TbAl2C2 in P-3m1 was studied in r²SCAN, for the best-conducting or the mean polarisation, where its photon energy at which transitions between bands give an ε2 of 1 for the best-conducting or the mean polarisation equals 1.22 eV and its energy of the lowest plasmon for the best-conducting or the mean polarisation equals 1.99 eV.